{"formula": "MnAu4", "sg": "I4/m", "xc": "HSE06", "net magnetic moment μ [Bohr magnetons per atom]": 0.90, "experiment": "saturation moment per atom = 0.83 μB (Ni4Mo type, 0 K, ordered state)"}
{"formula": "Nb2FeGe2", "sg": "C2/m", "xc": "r²SCAN", "net magnetic moment μ [Bohr magnetons per atom]": 0.00}
{"formula": "MgFeCrO4", "sg": "P4122", "xc": "r²SCAN+U", "net magnetic moment μ [Bohr magnetons per atom]": 0.29}
{"formula": "CsF3", "sg": "R-3m", "xc": "r²SCAN", "net magnetic moment μ [Bohr magnetons per atom]": 0.00}
{"formula": "Rb3MgInSn3", "sg": "P212121", "xc": "HSEsol", "net magnetic moment μ [Bohr magnetons per atom]": 0.00}
{"formula": "U3Pt3Sb4", "sg": "I-43d", "xc": "r²SCAN", "net magnetic moment μ [Bohr magnetons per atom]": 0.00}
{"formula": "VNb2Pt2S10", "sg": "P-3m1", "xc": "rev-vdW-DF2", "net magnetic moment μ [Bohr magnetons per atom]": 0.07}
{"formula": "CePdSb2", "sg": "P4/nmm", "xc": "r²SCAN", "net magnetic moment μ [Bohr magnetons per atom]": 0.00}
{"formula": "Y2CoTi2N5", "sg": "C2/m", "xc": "r²SCAN", "remark": "the magnetic order is undecided", "net magnetic moment μ [Bohr magnetons per atom]": 0.21}
{"formula": "Ca2Cu9Au", "sg": "P-6m2", "xc": "r²SCAN", "net magnetic moment μ [Bohr magnetons per atom]": 0.00}
{"formula": "Sc8OS3", "sg": "R-3m", "xc": "r²SCAN", "net magnetic moment μ [Bohr magnetons per atom]": 0.07}
{"formula": "CeZnGe", "sg": "P63/mmc", "xc": "r²SCAN", "net magnetic moment μ [Bohr magnetons per atom]": 0.00}